crystal; symmetry; theory; energy above the convex hull [meV atom⁻¹]; cohesive energy (E_coh) [eV atom⁻¹]; electronic DOS g(E_F) [per eV per atom]; band-structure Sommerfeld coefficient γ_band [mJ/(mol K²)]; D_calc [g/cm^3]; formation enthalpy with spin-orbit coupling [eV atom⁻¹]
Sr2MgAu2; P4/mbm; r2SCAN; 49; 3.09; 0.54; 6.35; 7.01; -0.656